First-principles data

formula; symmetry; theory; formation energy relative to the convex hull [meV/atom]; atomization energy per atom [eV atom⁻¹]; density [g/cm³]; formation energy per atom including spin-orbit coupling [eV atom⁻¹]
Rb4AmF10; #12; r2SCAN; 20; 3.82; 4.36; -2.923